Computed values

Task: estimate the TM result for Nb$_{2}$Pd [#69].
Answer: cell volume 199.2 Å³ and number of atoms in the cell 12

Task: estimate the GGA-PBEsol result for AlNi$_{3}$ [#59].
Answer: cell volume V 87.56 Å³, number of atoms in the cell 8 and volume per atom 10.94 Å³

Task: estimate the EAM (force field) result for CoNi$_{5}$Pt$_{2}$ [#65].
Answer: unit cell volume (16 atoms) 184.5 Å³

Task: estimate the DFT-LDA result for Se$_{2}$Zr [#29].
Answer: unit cell volume 264.3 Å³, number of formula units Z 4 and volume per atom 22.03 Å³